At the r2SCAN meta-GGA level, VNi2Sn (P21/m) shows a unit cell volume (Z = 2) of 109.3 Å³ and a volume per atom of 13.67 Å³.
According to DFT-LDA, L21 HfAu2In has a unit cell volume of 289.7 Å³, a number of atoms in the cell of 16 and a volume per atom of 18.11 Å³.